First-principles data

Within PBEsol, MgSnO2 in I4mm is found to have a cell volume V of 136.1 Å³ and a number of atoms in the cell of 8.

Within HSE06, In3AlN3As in Cm is found to have a unit cell volume (Z = 2) of 265.4 Å³.

Within PBE, ZrSiN2O in Cm is found to have a unit cell volume (Z = 4) of 292.1 Å³.

LaAuGe in P-6m2 was studied in r2SCAN, where its unit-cell volume (3 atoms) equals 72.42 Å³.

Within r2SCAN, InGa7PAs7 in Cm is found to have a unit cell volume of 740.1 Å³ and a number of atoms in the cell of 32.

SrScAgSSe2 in Cmcm was studied in PBEsol, where its conventional cell volume equals 530.7 Å³ and its number of formula units Z equals 4.

Within r2SCAN, Pb5CdSe6 in C2/m is found to have a volume of the unit cell (Z = 2) of 681.9 Å³.

Rb3TlCl4 in Im-3m was studied in r2SCAN+rVV10, where its unit cell volume (Z = 2) equals 459.8 Å³.

Within r2SCAN+rVV10, wurtzite ZnTe in P63mc is found to have a conventional cell volume of 112.5 Å³ and a number of formula units Z of 2.

PdSn2 in Fm-3m was studied in r2SCAN, where its unit cell volume (Z = 4) equals 272.2 Å³ and its volume per atom equals 22.68 Å³.

Cu2VO3 in P21 was studied in r2SCAN+U, where its cell volume (Z = 4) equals 268.1 Å³.

Ge2H4O2SSe in Pc was studied in HSE06+D3, where its conventional cell volume equals 299.4 Å³, its number of atoms in the cell equals 20 and its volume per atom equals 14.97 Å³.

Within PET-OMat-S (machine-learned potential), Sc2Ir4SnGe in P4/nmm is found to have a volume of the unit cell of 259.1 Å³ and a number of formula units Z of 2.

Within r2SCAN, KAlTaO3F3 in I212121 is found to have a cell volume V (36 atoms) of 517.3 Å³ and a volume per atom of 14.37 Å³.

Within r2SCAN+rVV10, Bi4OI in P-3m1 is found to have a unit-cell volume (12 atoms) of 376.2 Å³.

NbAl2Co in Fmmm was studied in r2SCAN, where its cell volume equals 241.8 Å³, its number of atoms in the cell equals 16 and its volume per atom equals 15.11 Å³.